Computed values

SevenNet-0 (machine-learned potential) predicts that MgTaPt6 in P4/mmm has an elastic stiffness coefficient c44 of 55.43 GPa, a VRH Poisson's ratio of 0.381, a longitudinal sound velocity vl (polycrystalline) of 3.766 km/s, a transverse elastic wave velocity in the polycrystal of 1.649 km/s and an elastic-constant Debye temperature TD of 220.9 K.
r²SCAN gives Sn₃AgPd₄Sr₂ in P4̄m2 a Poisson's ratio of 0.42, a density ρ of 7.74 g/cc and a K of 79.9 GPa.